(110) chalcopyrite AgGaSe2 surface (I-42d)
functional: HSE06, as a correction to r2SCAN+rVV10
surface ionisation energy calculated with HSE06: 5.99 eV
HSE06 electron affinity of the most stable surface: 4.47 eV

(010) ZnAlSbTe surface (Pmn21), against: TiO2
functional: HSE06, as a correction to r2SCAN+rVV10
surface ionisation energy calculated with HSE06: 5.11 eV
surface EA (HSE06): 2.96 eV